First-principles data

## NbS4W [Cm, monoclinic]
GFN1-xTB (tight binding) results
unit cell volume: 195.9 Å³
number of formula units Z: 2

## GaRu4Y4 [C2/m, monoclinic]
DFT (PBEsol) results
unit cell volume: 371.2 Å³
number of atoms in the cell: 18

## Ag5In3O4 [C2/m, monoclinic]
SevenNet-0 (machine-learned potential) results
volume of the conventional unit cell (Z = 2): 469.8 Å³

## Cs2MoO12U3 [R-3m, rhombohedral]
r2SCAN+U results
conventional cell volume (hexagonal axes): 990.9 Å³
number of atoms in the cell: 54
volume per atom: 18.35 Å³

## AlIn2P3 [P3m1, trigonal]
SevenNet-0 (machine-learned potential) results
unit cell volume: 146.7 Å³
number of formula units Z: 1

## Ag9Au [Pmmm, orthorhombic]
hybrid DFT (HSE06) results
conventional cell volume (Z = 1): 177.2 Å³

## AlMgY [P-62m, hexagonal]
PET-OMAD-S (machine-learned potential) results
conventional cell volume: 208.1 Å³
number of formula units Z: 3

## YPtSb [F-43m]
PET-OMat-S (machine-learned potential) results
unit cell volume: 289.5 Å³
number of atoms in the cell: 12

## VW3 [Fm-3m]
DFT (r2SCAN) results
unit cell volume: 243.5 Å³
number of formula units Z: 4
volume per atom: 15.22 Å³

## Sn3Y5 [P6_3/mcm, hexagonal]
PBE0 results
unit cell volume (Z = 2): 454.7 Å³

## FePdP [P4/nmm]
SevenNet-l3i5 (machine-learned potential) results
unit cell volume (6 atoms): 74.95 Å³

## Al4CO4 [Cmc21]
PET-OMat-S+D3(BJ) (machine-learned potential) results
volume of the unit cell (Z = 4): 447.9 Å³